When Ag2GaInSe4 (No. 82) is calculated with r2SCAN meta-GGA, the net spin moment is 0.0 μB/atom.